First-principles data

Task: estimate the r2SCAN result for BiScO3 (space group R3c).
Answer: elastic constant C44 42.18 GPa, Γ-point frequency of the computational cell's topmost phonon branch 664.1 1/cm, ν (Hill average) 0.297, vL (polycrystal) 4.607 km/s, transverse acoustic velocity vT in polycrystalline form 2.476 km/s and θD from elastic constants 343.0 K

Q: What does PET-OMAD-S+D3(BJ) (machine-learned potential) give for Ti2Sn3S7Se3 (space group P3m1)?
A: The elastic constant C44 is 18.10 GPa and the ν (Hill average) is 0.243.

Q: What does BEEF-vdW give for InGa3P3Sb (space group P3m1)?
A: The elastic constant C44 is 29.50 GPa, the ν (Hill average) is 0.253, the empirically estimated Vickers hardness is 5.199 GPa, the vL (polycrystal) is 4.801 km/s, the transverse acoustic velocity vT in polycrystalline form is 2.760 km/s and the θD from elastic constants is 313.2 K.

Q: What does PET-OMat-S (machine-learned potential) give for SrMgZn (space group P4/nmm)?
A: The elastic constant C44 is 17.60 GPa, the ν (Hill average) is 0.290, the vL (polycrystal) is 3.499 km/s, the transverse acoustic velocity vT in polycrystalline form is 1.902 km/s and the θD from elastic constants is 206.3 K.

Task: estimate the PET-MAD-S 1.6+D3(BJ) (machine-learned potential) result for CuAl2PSe2 (space group I-4m2).
Answer: elastic constant C44 43.54 GPa, ν (Hill average) 0.303, vL (polycrystal) 5.388 km/s, transverse acoustic velocity vT in polycrystalline form 2.864 km/s and θD from elastic constants 346.0 K

Q: What does PET-MAD-S 1.6 (machine-learned potential) give for In2Ga2N3As (space group P3m1)?
A: The elastic constant C44 is 38.70 GPa, the ν (Hill average) is 0.328, the vL (polycrystal) is 5.383 km/s, the transverse acoustic velocity vT in polycrystalline form is 2.724 km/s and the θD from elastic constants is 360.7 K.

Q: What does PET-OMAD-S (machine-learned potential) give for Pb2MgSe3 (space group P-3m1)?
A: The elastic constant C44 is 39.11 GPa, the ν (Hill average) is 0.271, the vL (polycrystal) is 3.447 km/s, the transverse acoustic velocity vT in polycrystalline form is 1.933 km/s and the θD from elastic constants is 217.2 K.

Q: What does SevenNet-l3i5 (machine-learned potential) give for CdLaPt2Al2 (space group P-3m1)?
A: The elastic constant C44 is 20.41 GPa, the ν (Hill average) is 0.390, the vL (polycrystal) is 3.717 km/s, the transverse acoustic velocity vT in polycrystalline form is 1.582 km/s and the θD from elastic constants is 195.7 K.

Task: estimate the PET-OMAD-S (machine-learned potential) result for Hg4Zn3Se2Te5 (space group R3m).
Answer: elastic constant C44 13.68 GPa, ν (Hill average) 0.350, vL (polycrystal) 3.049 km/s, transverse acoustic velocity vT in polycrystalline form 1.464 km/s and θD from elastic constants 157.6 K

Q: What does PET-OMat-S (machine-learned potential) give for Mn2Fe3Pd2Ni3 (space group P4/mmm)?
A: The elastic constant C44 is 94.48 GPa, the ν (Hill average) is 0.324, the vL (polycrystal) is 5.408 km/s, the transverse acoustic velocity vT in polycrystalline form is 2.761 km/s and the θD from elastic constants is 394.8 K.

Q: What does MACE-MPA-0 (machine-learned potential) give for Ti5Cu4Al (space group P4/mmm)?
A: The elastic constant C44 is 79.24 GPa, the ν (Hill average) is 0.358, the vL (polycrystal) is 5.363 km/s, the transverse acoustic velocity vT in polycrystalline form is 2.521 km/s and the θD from elastic constants is 344.1 K.

Q: What does SG4 give for Ag8SF6 (space group R-3)?
A: The elastic constant C44 is 10.05 GPa, the ν (Hill average) is 0.455, the vL (polycrystal) is 3.344 km/s, the transverse acoustic velocity vT in polycrystalline form is 0.963 km/s and the θD from elastic constants is 130.8 K.

Q: What does r2SCAN give for CrNiSe2 (space group P-31m) (remark: not the ground state; doubtful)?
A: The elastic constant C44 is -63.40 GPa and the maximum atom-resolved spin moment is 3.600 μ_B.

Q: What does MACE-MPA-0 (machine-learned potential) give for Zr2InB (space group R-3m)?
A: The elastic constant C44 is 27.42 GPa, the ν (Hill average) is 0.322, the vL (polycrystal) is 4.144 km/s, the transverse acoustic velocity vT in polycrystalline form is 2.125 km/s and the θD from elastic constants is 263.1 K.

Task: estimate the r2SCAN result for La3In3ZrTe8 (space group R-3m).
Answer: elastic constant C44 20.99 GPa, ν (Hill average) 0.209, vL (polycrystal) 2.948 km/s, transverse acoustic velocity vT in polycrystalline form 1.788 km/s and θD from elastic constants 175.2 K

Q: What does PET-OMat-S (machine-learned potential) give for Pt3CuGe6 (space group R-3m)?
A: The elastic constant C44 is 21.11 GPa, the ν (Hill average) is 0.388, the vL (polycrystal) is 3.839 km/s, the transverse acoustic velocity vT in polycrystalline form is 1.642 km/s and the θD from elastic constants is 210.5 K.